Simulation summary

Q: What does r2SCAN give for VP4 (C2/c) (at 600 K)?
A: The median speed of the phonons responsible for heat conduction along the hardest heat-flow direction is 3.1 km/s and the τ_median of heat carriers along the axis of smallest κ is 8.6 ps.

Q: What does r2SCAN give for Sr2Sb2O5 (Pnma, no. 62) (300 K)?
A: The median speed of the phonons responsible for heat conduction along the hardest heat-flow direction is 1.6 km/s and the τ_median of heat carriers along the axis of smallest κ is 16 ps.

Q: What does r2SCAN give for Sm4O4Se3 (Amm2) (at 300 K)?
A: The median heat-carrier speed in the most thermally conductive direction is 1.6 km/s and the median heat-carrier lifetime in the most thermally conductive direction is 7.5 ps.

Task: estimate the r2SCAN+rVV10 result for molybdenum ditelluride (P-6m2, no. 187) (600 K).
Answer: median heat-carrier speed in the most thermally conductive direction 1.9 km/s and median heat-carrier lifetime in the most thermally conductive direction 17 ps

Task: estimate the r2SCAN result for HfAl4C4 (P-3m1, no. 164) (300 K).
Answer: median heat-carrier speed in the most thermally conductive direction 2.7 km/s and median heat-carrier lifetime in the most thermally conductive direction 9.5 ps

Task: estimate the r2SCAN result for PdCuAsO (P4/nmm, no. 129) (300 K).
Answer: median speed of the phonons responsible for heat conduction along the hardest heat-flow direction 1.1 km/s and τ_median of heat carriers along the axis of smallest κ 27 ps

Task: estimate the r2SCAN+rVV10 result for CaSnS2 (P21/m) (at 300 K).
Answer: median heat-carrier speed in the most thermally conductive direction 1.7 km/s and median heat-carrier lifetime in the most thermally conductive direction 2.9 ps

Task: estimate the r2SCAN result for CaNb2O4 (Pbcm, no. 57) (300 K).
Answer: median heat-carrier speed in the most thermally conductive direction 3.7 km/s and median heat-carrier lifetime in the most thermally conductive direction 13 ps